niobium vanadium oxide NbVO₄ in Pmc2₁, orthorhombic by hybrid DFT (HSE06) (remark: doubtful: it includes the strain energy of another functional's geometry) -> mixing enthalpy with respect to Pnma VO₂ and Pnma NbO₂ -226.0 meV atom⁻¹